Task: estimate the HSE06 result for NaBaAlH$_6$ (sodium barium aluminum hydride) (space group F$\bar{4}$3m, cubic).
Answer: computed E$_g$^dir 3.93 eV